DFT results

* BaPdSi [P2₁3]: r2SCAN resistivity rise at 300 K 0.37 % per K, resistivity at 77 K 6.1 μΩ cm, resistivity of 8nm wire along best of three axes at 300 K 89 μΩ cm, current weighted mean free path at 300 K 12 nm, Drude lifetime at 300 K 25 fs, electronic thermal conductivity by Wiedemann Franz at 300 K 19 W/(m K)
* RbAgMnCl₅ [C2/c]: r2SCAN+U+rVV10 hole mass (at 7° from c) 2.4 m_e, hole mass (along b) 6.9 m_e, hole mass (at 7° from the normal to the bc plane) 13 m_e
* V₃Te₂Se₂ [C2/m], in the ferromagnetic phase: PBEsol energy of formation -0.58 eV per atom
* Ag₄SnSb [P4/mmm]: r2SCAN lattice constant a 3.783 Å, lattice constant c 8.544 Å, density 9.126 g/cm³, mean distance to the nearest neighbour 2.837 Å, shortest distance from Sn to its first shell of neighbours 2.829 Å, longest distance from Sn to its first shell of neighbours 3.029 Å